Computed values

r2SCAN gives ScAgGa in #44 a reflectance (λ = 450 nm) of 41 %, a reflectance (λ = 550 nm) of 49 %, a reflectance (λ = 633 nm) of 57 % and a reflectance (λ = 650 nm) of 57 %.
r2SCAN+rVV10 gives FeNb₄Te₄ in #55 a Te 5p orbital occupancy per atom of 4.3 and a Te 5p-band center vs. EF (occupied states) of -2.96 eV.
r2SCAN with HSE06 band edges gives a Sm_Nd center in β-RbNdMo₂O₈ (in the growth that favours it most) a formation energy at the VBM for charge state 0 of 0.06 eV.
r2SCAN gives Cr₄RuIr₃ in #139 a Cr 3d orbital occupancy per atom of 5.0, a Cr 3d-band center vs. EF (occupied states) of -2.04 eV, a Ru 4d orbital occupancy per atom of 7.3, a Ru 4d-band center vs. EF (occupied states) of -2.62 eV, an Ir 5d orbital occupancy per atom of 7.9 and an Ir 5d-band center vs. EF (occupied states) of -3.29 eV.